Formula, Symmetry, Method, Result
beta-cristobalite AlPO4, -, r²SCAN-L, unit-cell volume 419.3 Å³; number of formula units Z 4; volume per atom 17.47 Å³
gallium fluoride (GaF3), #227, r2SCAN meta-GGA, cell volume (64 atoms) 1017 Å³